Computed values

Sr7Ag2Al6F34 in C2/m, no. 12 by r²SCAN → hole mass (along c) 18 m_e
NASICON-type RbZr2(AsO4)3 by r²SCAN → hole mass (in the ab plane) 2.5 m_e, hole mass (along c) 7.1 m_e
ordered K0.5Li0.5CaCl3 in R3, no. 146 by r²SCAN+rVV10 → hole mass (in the ab plane) 7.2 m_e, hole mass (along c) 7.4 m_e
ordered BaI1.5Br0.5 in C2/m, no. 12 by r²SCAN+rVV10 → hole mass (along a) 2.7 m_e, hole mass (along b) 2.9 m_e, hole mass (normal to the ab plane) 32 m_e
KThBr5 in Cmcm, no. 63 by r²SCAN+rVV10 → hole mass (along a) 4.2 m_e, hole mass (along b) 4.3 m_e, hole mass (along c) 7.6 m_e
TlNpBr6 in C2/m, no. 12 by r²SCAN+rVV10 → hole mass (along b) 2.1 m_e, hole mass (along a) 11 m_e
CsAcO2 in R-3m by r²SCAN → hole mass (in the ab plane) 0.99 m_e, hole mass (along c) 1.4 m_e
RaAgTeF in P4/nmm by r²SCAN+rVV10 → hole mass (in the ab plane) 0.44 m_e, hole mass (along c) 46 m_e